DFT results

MgZnSeS [P3m1], electron carriers by r2SCAN + SOC -> Seebeck coefficient at 300 K (doping 1e+18 per cm³) -293 μV/K, Seebeck coefficient at 300 K (doping 1e+19 per cm³) -120 μV/K, Seebeck coefficient at 300 K (doping 1e+20 per cm³) -32 μV/K
potassium mercury phosphide (K4HgP2) [R-3m] by r2SCAN+rVV10 -> electrons per atom (filled shells, K 3p) 6.0, band centre from the valence band top (filled shells, K 3p) -14.42 eV, electrons per atom (filled shells, Hg 5d) 9.9, band centre from the valence band top (filled shells, Hg 5d) -7.08 eV, electrons per atom (filled shells, P 3p) 4.6, band centre from the valence band top (filled shells, P 3p) -0.88 eV
Ca2AgF6 [P-1] by r2SCAN -> rms displacement along one axis at 0 K (Ag) 0.039 Å, rms displacement along one axis at 0 K (Ca) 0.048 Å, rms displacement along one axis at 0 K (F) 0.064 Å
intermetallic Ir2FeAl [P4/mmm] by r2SCAN -> mean Bader charge (Ir) -1.56 e, mean Bader charge (Fe) 0.86 e, mean Bader charge (Al) 2.26 e
intermetallic TiNi4Pt [F-43m], at 10 gigapascals by r2SCAN+rVV10 -> reflectance at 589 nm 65.21 %, refractive index at 589 nm 3.323, extinction coefficient at 589 nm 4.418, refractive index at 193 nm 1.016, extinction coefficient at 193 nm 2.074
Sr4AuGa3 [Pmm2] by r2SCAN -> interband ε2 (0.5 eV) 58, interband ε2 (0.75 eV) 31, interband ε2 (1 eV) 20, interband ε2 (1.25 eV) 15, interband ε2 (1.5 eV) 17, interband ε2 (2 eV) 9.5
aluminum ruthenium fluoride (AlRuF6) [R-3] by HSE06 -> electronic permittivity 2.42, refractive index 1.56, birefringence 0.008, reflectance below the gap 0.047, electronic polarisability 7.01 Å³ per formula unit
ScAs(100) [Fm-3m]/KPrS2(10-14) [R-3m] interface by r2SCAN+rVV10 -> shortest distance across 2.80 Å, interface dipole 0.81 eV